{"formula": "cubic NiRh2Ge", "sg": "Fm-3m", "xc": "PBEsol+DMFT", "electronic specific heat coefficient [mJ/(mol K²)]": 31.508}
{"formula": "tetragonal InZn4Ag5", "sg": "P4/mmm", "xc": "DFT-r2SCAN", "formation energy relative to the convex hull [meV/atom]": 31, "atomization energy per atom [eV per atom]": 2.29, "total DOS at the Fermi energy [per eV per atom]": 0.23, "bare electronic specific heat coefficient γ [mJ/(mol K²)]": 5.4, "mass density [g/cm3]": 9.26}
{"formula": "Au4Al with Pt substituted for 3 of the 16 Au atoms", "xc": "DFT-r2SCAN", "remark": "it fails the test of stability", "volume change vs. the unreacted elements [%]": -1.75, "formation enthalpy [eV/atom]": -0.322, "decomposition energy (compound minus competing phases) [eV/atom]": 0.063}
{"formula": "orthorhombic Ga3Ag2Mg", "sg": "Cmmm", "xc": "DFT-r2SCAN", "formation energy relative to the convex hull [meV/atom]": 109, "atomization energy per atom [eV per atom]": 2.64, "total DOS at the Fermi energy [per eV per atom]": 0.34, "bare electronic specific heat coefficient γ [mJ/(mol K²)]": 4.80, "mass density [g/cm3]": 7.02}